At the r2SCAN level, Y₁₆ZnRu₁₅O₄₈ in P1̄ shows a density of 6.84 g/cm³, an energy above competing phases of 75 meV/atom and a cohesive energy of 6.18 eV/atom.
At the r2SCAN with HSE06 band edges level, sulfur on the arsenic site in ZnGa₄As₄S in R3m (site 3a at 0 0 0.95) shows a transition level above valence band (+1/0) of 1.42 eV and a transition level below conduction band (+1/0) of 0.01 eV.
According to r2SCAN, Na₂GdCl₅ in Pnma has a magnetisation of 0.43 T.
At the r2SCAN level, BaSr₂O₃ in Immm shows an electrons per atom (filled shells, Ba 5p) of 5.9, a band centre from the valence band top (filled shells, Ba 5p) of -10.83 eV, an electrons per atom (filled shells, O 2p) of 5.4 and a band centre from the valence band top (filled shells, O 2p) of -1.06 eV.
At the r2SCAN level, Fe₂NiAl₃ in P2/m shows a density of 5.72 g/cm³, an energy above competing phases of 50 meV/atom, a cohesive energy of 4.48 eV/atom and a states at Fermi level of 0.39 per eV per atom.
According to r2SCAN, BaMgAgGe₂ in I4̄m2 has a field gradient Vzz (Ba) of 4.78 ×10²¹ V/m², a field gradient's asymmetry (Ba) of 0.00, a quadrupole coupling size (Ba) of 27.3 MHz, a highest NQR line (Ba) of 13.6 MHz, a field gradient Vzz (Mg) of -0.68 ×10²¹ V/m² and a field gradient's asymmetry (Mg) of 0.00.
At the r2SCAN level, PdCrSnO₆ in P4₂nm shows a percent change of axes for 1 percent of volume (a) of 0.40 and a percent change of axes for 1 percent of volume (c) of 0.21.
According to r2SCAN+U, CsInNpF₆ in P312 has a mean Bader charge (Cs) of 0.94 e, a mean Bader charge (In) of 0.95 e, a mean Bader charge (Np) of 2.77 e and a mean Bader charge (F) of -0.78 e.
According to r2SCAN, Sr₂Cu₃O₄Br₂ in I4/mmm has an energy above hull of 10 meV/atom, a cohesive energy of 4.33 eV/atom and a density of 4.86 g/cm³.
At the r2SCAN+rVV10 level, YNiBi (110) covered by SrSn (010) shows a shortest distance across of 2.99 Å and an interface dipole of -1.54 eV.
At the HSE06 level, K₃CdNi₂F₉ in P3̄m1 shows a theoretical band gap of 5.92 eV.
At the r2SCAN level, La6N2Se3S in C2/m shows a mean Bader charge (La) of 1.59 e, a mean Bader charge (N) of -1.89 e, a mean Bader charge (Se) of -1.39 e and a mean Bader charge (S) of -1.59 e.
At the r2SCAN with spin–orbit coupling level, Sr₂VMoO₆ in I4/mmm shows an orbital moments (spins along c, V) of -0.035 μB and an orbital moments (spins along a, V) of -0.018 μB.
At the r2SCAN level, Sn₂GeAsP₂ in Fmm2 shows an interband ε2 (3 eV) of 22 and an interband ε2 (5 eV) of 9.6.
At the HSE06 level, C₁₀H₈O₄N₆ in P1̄ shows a theoretical least direct gap of 3.71 eV and a theoretical band gap with spin-orbit coupling of 3.71 eV.
According to r2SCAN, SrYCuSi3 in Fmmm has a unscreened plasma energy of free electrons of 3.24 eV, a least unscreened plasma energy over polarisations of 2.44 eV, a lowest plasmon of 14.32 eV, a sunlight absorbed by an opaque piece of 55 %, a daylight through a 10 nm film of 28 % and a width of hyperbolic range of 0.00 eV.